Calculated properties

LiAlSi₂N₄ (I4̄) was studied in DFT (r2SCAN), where its theoretical Eg (direct) equals 4.23 eV.
Within DFT (r2SCAN), TcAs (P6̄2c) is found to have a formation energy per atom of -0.12 eV per atom.
Within r2SCAN+rVV10, MnNi₂BeP (P4/nmm) is found to have a ρ_calc of 6.54 g/cm3, a ΔE vs. competing phases of 34 meV atom⁻¹, an energy of cohesion of 4.69 eV per atom and a density of states at the Fermi energy of 0.39 per eV per atom.
Li₂PdNbO₂ (P6̄m2) was studied in DFT (r2SCAN), where its formation energy per atom equals -1.75 eV per atom.